Calculated properties

At the r2SCAN+rVV10 level, BaAgTeCl (space group P4/nmm) shows an electrons per atom (filled shells, Te 5p) of 5.1, a band centre from the valence band top (filled shells, Te 5p) of -2.09 eV, an electrons per atom (filled shells, Cl 3p) of 5.8 and a band centre from the valence band top (filled shells, Cl 3p) of -3.53 eV.
At the r2SCAN with HSE06 band edges level, Li substituting for Zn in Zn2AlO2N (space group Cmc2_1, orthorhombic) (reservoirs: phases into which the host would decompose) (remark: further charges may be stable) shows a formation energy with Fermi level in mid gap of 1.90 eV.
At the DFT-r2SCAN level, V6CoNi (space group Pm-3, cubic) shows a volume of 12.4 Å³/atom.
According to DFT-r2SCAN, Zr4Cu3Zn (space group P4/mmm, tetragonal) has a mean Bader basin volume (Zr) of 16.1 Å³, a mean Bader basin volume (Cu) of 19.1 Å³ and a mean Bader basin volume (Zn) of 19.8 Å³.
At the r2SCAN+rVV10 level, CsZnPuSe3 (space group Cmcm, orthorhombic) shows a magnetic moment of 0.83 μB/atom.
According to DFT-HSE06, Ca2ZnO3 (space group Immm) (on the lattice of Sr2ZnO3) has a mean distance to the nearest neighbour of 2.153 Å and a mean distance from the Ca site to its 7 nearest neighbours of 2.608 Å.
According to r2SCAN+rVV10, Sc4TiVNi6 (space group C2/m) (at 15 GPa) has a density of states within about 0.4 eV of the Fermi level of 0.721 states/eV per atom.
According to DFT-r2SCAN, TlAl7W12O48 (space group P1, triclinic) has a shear modulus of 34 GPa and a Young's modulus of 78 GPa.
According to DFT-r2SCAN, Y3MgAg4 (space group P4/mmm, tetragonal) has a states at the Fermi level per eV per atom of its element (Y 4d) of 1.08 and a states at the Fermi level per eV per atom of its element (Ag 4d) of 0.059.
At the r2SCAN+U level, SrCuV2O7 (space group Pnma, orthorhombic) shows a magnetic moment of 0.09 μB/atom.
According to r2SCAN+rVV10, BaAu2GeSe3S (space group P1, triclinic) has an elastic constant (C11) of 81.5 GPa, an elastic constant (C12) of 27.4 GPa, an elastic constant (C13) of 28.5 GPa, an elastic constant (C22) of 38.3 GPa, an elastic constant (C23) of 28.0 GPa and an elastic constant (C33) of 39.7 GPa.
According to DFT-r2SCAN, the (011) surface of Ca2Pt2Ag (space group Immm, orthorhombic) (Pt termination above Ca) has a work function of 3.19 eV.
According to r2SCAN+DMFT at 600 K with a fixed double counting, Fe6Al2B (space group Fm-3m) (double counting: fixed, bands: r2scan, kelvin: 600) has a magnetic ions' share of the states at the poorer edge of the gap by DMFT, taken as 0 if there is no gap or a wide band sets it of 0.00 %.
At the r2SCAN+rVV10 level, BiSbSe3 (space group Pnma, orthorhombic) shows a rms displacement at 298 K (Bi, a) of 0.125 Å, a rms displacement at 298 K (Bi, b) of 0.112 Å, a rms displacement at 298 K (Bi, c) of 0.150 Å, a rms displacement at 298 K (Sb, a) of 0.137 Å, a rms displacement at 298 K (Sb, b) of 0.120 Å and a rms displacement at 298 K (Sb, c) of 0.140 Å.
At the r2SCAN with HSE06 band edges level, As substituting for Si in low-BaSi2O5 shows a zero phonon line (hole capture at charge -1) of 3.54 eV, a relaxation energy (hole capture at charge -1) of 1.57 eV, a mean phonon energy (hole capture at charge -1) of 54 meV, a lower bound on the Huang Rhys factor (hole capture at charge -1) of 29.1, a classical barrier to nonradiative capture (hole capture at charge -1) of 0.62 eV and an emission peak if radiative (hole capture at charge -1) of 1.97 eV.
According to PBEsol's harmonic phonons, and in part a learned potential's expansion of a structure that it relaxed and DFT didn't, Sc2MoO6 (space group P4_2/mnm, tetragonal) has a zero-point shift of the gap of -477 meV, a shift of the gap at 300 K from the static crystal's of -525 meV and a change of the gap with temperature near 300 K of -0.437 meV/K.
According to DFT-r2SCAN, Sr2CaGa2 (space group R-3m, rhombohedral) has an interband ε2 (3 eV) of 11 and an interband ε2 (5 eV) of 4.3.
According to HSE06 with spin-orbit coupling where it matters, at 300 K, As2Se3 (space group C2/m, monoclinic) has a density-of-states mass of the holes in HSE06 of 2.32 mₑ.
At the r2SCAN+rVV10 level, raspite (PbWO4) shows a shear modulus of 31 GPa and a Young's modulus of 80 GPa.
At the DFT-HSE06 level, Ac5Zr2O12 (space group C2/m, monoclinic) shows a sizes of the largest moments within atomic spheres (O) of 0.20 μB.
According to HSE06 + SOC, holes in BiS2 (space group P21) has a Seebeck coefficient at 300 K (doping 1e+18 per cm³) of 569 μV/K, a Seebeck coefficient at 300 K (doping 1e+19 per cm³) of 375 μV/K, a Seebeck coefficient at 300 K (doping 1e+20 per cm³) of 203 μV/K and a Seebeck coefficient at 300 K (doping 1e+21 per cm³) of 68 μV/K.
At the DFT-r2SCAN level, rorisite (CaClF) (space group P4/nmm, tetragonal) (absolute temperature 300 K) shows a frequency below which heat is carried (50%) of 106 cm-1 and a frequency below which heat is carried (90%) of 264 cm-1.
At the r2SCAN+rVV10 level, BaAuUTe3 (space group Cmcm, orthorhombic) shows a site moments (U) of 2.77 μB.
At the MS-B86bl level, Nb3TiCN2 (space group Imm2, orthorhombic) (remark: doubtful: it includes the strain energy of another functional's geometry) shows a formation energy of -0.88 eV/atom.